Simulation summary

At the r²SCAN+rVV10 level, C14H10Cl2N2O (P-1) shows a nitrogen 2p occupation number per atom of 3.8, a mean energy of the filled nitrogen 2p states measured from the valence band edge of -4.71 eV, a chlorine 3p occupation number per atom of 5.1 and a mean energy of the filled chlorine 3p states measured from the valence band edge of -3.13 eV.

At the r2SCAN level, BaRh2Zn3 (P6/mmm) shows a magnetization M of 0.00 μ_B/atom.

At the r²SCAN+rVV10 level, nickel fluoride (100) with a copper (100) overlayer shows a closest atomic contact across the interface of 2.06 Å and an interface dipole potential step ΔV of -1.28 eV.

According to r²SCAN+U, Na2MgCo3O8 (C2/m) has an effective density of states at the valence band edge at 300 K of 3.8e+20 cm^-3, a separation of the two highest valence bands in the VBM spin channel of 0.06 eV and a depth of the opposite-spin valence-band top below the VBM of 0.02 eV.

According to r²SCAN+rVV10, K6FeS4 (P63mc) has an E_above_hull of 26 meV per atom, a cohesive energy per atom of 3.26 eV per atom and a ρ_calc of 2.23 g/cm3.

At the r²SCAN+U+rVV10 level, K2VBr2Cl4 (I4/m) shows a potassium 3p occupation number per atom of 6.0, a mean energy of the filled potassium 3p states measured from the valence band edge of -11.89 eV, a vanadium 3d occupation number per atom of 3.4, a mean energy of the filled vanadium 3d states measured from the valence band edge of -2.60 eV, a bromine 4p occupation number per atom of 5.5 and a mean energy of the filled bromine 4p states measured from the valence band edge of -1.39 eV.

At the r2SCAN level, stillwellite-type calcium borophosphate shows a m_h* (ab plane) of 12 m₀ and a hole effective mass along c of 0.55 m₀.

At the r²SCAN+rVV10 level, NaNpTeSe (R3m) shows a volume of 29.6 Å³/atom.

At the r2SCAN level, LaPd2Cu3 (Cmmm) shows a g(E_F) of 0.33 per eV per atom.

At the r2SCAN level, a dilute Cu solute in Fe3Co7 (C2/m) shows a solution enthalpy ΔH_sol of copper of 0.29 eV, a solution energy of Cu at the solubility limit of 0.29 eV, a change in supercell volume due to one Cu atom of -0.2 Å³ and a solution enthalpy difference (at saturation minus from the element) of 0.00 eV.

According to r²SCAN+U, Sc2V2O7 (P-1) has an E_above_hull of 17 meV per atom and a ρ_calc of 3.60 g/cm3.

According to r2SCAN, HfZr2NiCu2Al3 (Amm2) has a volume of 16.1 Å³/atom.

At the r²SCAN+rVV10 level, Tl2AsHSe4 (P1) shows a magnitude of C_Q(H) of 0.102 MHz and a position of the highest-frequency peak in the hydrogen NQR spectrum of 0.079 MHz.

According to r²SCAN+rVV10, MnGaCr2Te6 (R3) has a closest Cr–Te contact distance of 2.72 Å, a closest Ga–Te contact distance of 2.73 Å and a closest Mn–Te contact distance of 2.74 Å.

At the r2SCAN level, SmCrB4 (Pbam) shows a shear modulus G of 201 GPa, an elastic modulus of 450 GPa, a Poisson's coefficient ν of 0.12, a ρ_calc of 6.64 g/cm3, a bulk modulus of 197 GPa and a universal anisotropy of 0.08.

According to r²SCAN with HSE06 band edges, NiSi2 on GaSb(110) (remark: this method failed a lab check: a barrier's change between two contacts on one III–V crystal; this method failed a lab check: a barrier's change between two nitrides or other such compounds on Si or Ge) has an n-type SBH of 0.508 eV and a p-type SBH of 0.0296 eV.

At the r2SCAN level, Mn4Co3Ni (I4/mmm) shows a reflectance at 450 nm of 52 %, a reflectance at 550 nm of 49 %, a reflectance at 633 nm of 46 % and a reflectance at 650 nm of 46 %.

According to r2SCAN, Ba3CoON2 (P4/mmm) has a mean Co spin magnetic moment including the spin polarization it induces of 3 μ_B.

According to r²SCAN + spin-orbit coupling, holes in rubidium hexachlorostannate(IV) (Fm-3m) has a 900 K Seebeck coefficient when doped to 1e+18 carriers per cubic centimeter of 826 uV/K, a 900 K Seebeck coefficient when doped to 1e+19 carriers per cubic centimeter of 628 uV/K, a 900 K Seebeck coefficient when doped to 1e+20 carriers per cubic centimeter of 430 uV/K and a 900 K Seebeck coefficient when doped to 1e+21 carriers per cubic centimeter of 232 uV/K.

At the r²SCAN shifted to the HSE06 gap level, NbPtGa (F-43m) shows a n(0) of 4.55, an electronic dielectric constant of 20.7, a n at 589 nm of 5.65, an energy at which direct absorption first reaches 1 per micrometre of 1.07 eV, a calculated absorption edge offset above E_g of 0.00 eV and an energy at which direct absorption first reaches 10 per micrometre of 1.55 eV.

According to r²SCAN+rVV10 with HSE06 band edges, thorium dioxide (111)/InSiTe3 (0001) has a VBO (ThO2 relative to InSiTe3) of -1.04 eV and a CBO (ThO2 relative to InSiTe3) of 4.12 eV.

According to r2SCAN, LaCoN3 (Cmmm) has a lanthanum 5d occupation number per atom of 1.5, a La 5d-band center vs. E_F (occupied states) of -2.95 eV, a lanthanum 4f occupation number per atom of 0.2, a La 4f-band center vs. E_F (occupied states) of -2.02 eV, a cobalt 3d occupation number per atom of 7.5 and a Co 3d-band center vs. E_F (occupied states) of -1.92 eV.

At the HSE06 level, SnN2Se2 (C2/m) shows a calculated direct band gap of 1.83 eV, a calculated E_gap with SO coupling of 1.39 eV and a calculated min. direct gap (incl. SOC) of 1.80 eV.

According to r2SCAN, the (100) surface of GdCoC (P42/mmc) (ending in half a plane of Gd2C over Co2C) has a m_loc of the uppermost Gd sites of 6.93 μ_B and a m_loc of the uppermost Co sites of 1.08 μ_B.

At the SevenNet-l3i5 (machine-learned potential) level, Ag3SO4F (P-43m) (-3% uniaxial strain along [110]) shows a volume of 14.6 Å³/atom.

According to r2SCAN, Nd2MgPtO6 (P21/c) (remark: 4f levels left out) has an E_above_hull of 0.0 meV per atom, a ρ_calc of 8.23 g/cm3 and a formation energy per atom including spin-orbit coupling of -2.707 eV per atom.

According to HSE06 + spin-orbit coupling, Si0.375Ge0.59375Sn0.03125/germanium, coherently strained to (001)-oriented Ge has a CBO (Ge relative to Si0.375Ge0.59375Sn0.03125) of 0.166 eV, a VBO (Si0.375Ge0.59375Sn0.03125 relative to Ge) of -0.209 eV, a calculated bandgap of Si0.375Ge0.59375Sn0.03125 of 0.758 eV and a calculated bandgap of Ge of 0.716 eV.

At the r²SCAN+rVV10 level, cesium uranyl tetrachloride (C2/m) shows a calculated band gap of 2.57 eV.

At the HSE06 level, a neutral vacancy on the magnesium sublattice in Mg2Au9Zn (P4/mmm) (24-atom simulation cell) shows a density of states within about 0.4 eV of the Fermi energy of 0.249 states/eV per atom.

At the r2SCAN level, Sc4MgCu5 (P4/mmm) shows a B_0 of 89 GPa.

According to r2SCAN, MgNiIrZn (F-43m) has a formation enthalpy of -0.25 eV per atom.

At the r²SCAN+rVV10 level, C15H11N3O4S (P21) shows an EFG tensor eigenvalue V_zz for S of 4.05 ×10²¹ V/m², a η of the EFG at S of 0.13, a magnitude of C_Q(S) of 6.79 MHz and a position of the highest-frequency peak in the sulfur NQR spectrum of 3.41 MHz.